Computed values

Crystal & Symmetry & Functional & Result \\
\hline
orthorhombic NaBa3Y3Si6O20 & Ama2 & r2SCAN + spin-orbit coupling & spin-orbit-induced spin splitting in the valence band 1 meV; spin splitting of the conduction band 0.00 meV \\
Na2(HPO3F)2·5H2O & C2/c & r2SCAN + spin-orbit coupling & spin-orbit-induced spin splitting in the valence band 0.00 meV; linear spin-splitting coefficient for holes 0.00 eV Å; spin splitting of the conduction band 0.00 meV; spin-splitting parameter α of the conduction band 0.00 eV Å \\
orthorhombic K2CaCuCl5 & Cmc21 & r2SCAN + spin-orbit coupling & spin-orbit-induced spin splitting in the valence band 24 meV; linear spin-splitting coefficient for holes 0.28 eV Å; spin splitting of the conduction band 0.00 meV \\
triclinic C12H9BrN4O & P-1 & r2SCAN + spin-orbit coupling & spin-orbit-induced spin splitting in the valence band 0.00 meV; linear spin-splitting coefficient for holes 0.00 eV Å; spin splitting of the conduction band 0.00 meV; spin-splitting parameter α of the conduction band 0.00 eV Å \\
triclinic C10H6N2O4 & P-1 & r2SCAN + spin-orbit coupling & spin-orbit-induced spin splitting in the valence band 0.00 meV; linear spin-splitting coefficient for holes 0.00 eV Å; spin splitting of the conduction band 0.00 meV; spin-splitting parameter α of the conduction band 0.00 eV Å \\
CsUO3Br & P21/m & r2SCAN + spin-orbit coupling & spin-orbit-induced spin splitting in the valence band 0.00 meV; linear spin-splitting coefficient for holes 0.00 eV Å; spin splitting of the conduction band 0.00 meV; spin-splitting parameter α of the conduction band 0.00 eV Å \\
monoclinic Tl2CdBr8 & C2/m & r2SCAN + spin-orbit coupling & spin-orbit-induced spin splitting in the valence band 0.00 meV; linear spin-splitting coefficient for holes 0.00 eV Å; spin splitting of the conduction band 0.00 meV; spin-splitting parameter α of the conduction band 0.00 eV Å \\
BaSrAg2Sb2 & P-3m1 & r2SCAN + spin-orbit coupling & spin-orbit-induced spin splitting in the valence band 0.00 meV; linear spin-splitting coefficient for holes 0.00 eV Å; spin splitting of the conduction band 0.00 meV; spin-splitting parameter α of the conduction band 0.00 eV Å \\